DFT results

compound & symmetry & theory & result \\
\hline
Fe₅AlSi₄ & P4/mmm, tetragonal & DFT (r2SCAN) & conventional cell volume (Z = 1) 103.6 Å³ \\
Mn₃Co₃Sb₂ & R3̄m, rhombohedral & DFT (r2SCAN) & conventional cell volume (hexagonal axes, Z = 3) 371.3 Å³; volume per atom 15.47 Å³ \\
rhombohedral germanium monotelluride & - & DFT (r2SCAN) & conventional cell volume (hexagonal axes) 168.1 Å³; number of atoms in the cell 6 \\
Pt₂NiPdGe₂Si₂ & Pm, monoclinic & MACE-MPA-0 (machine-learned potential) & conventional cell volume (Z = 1) 121.4 Å³ \\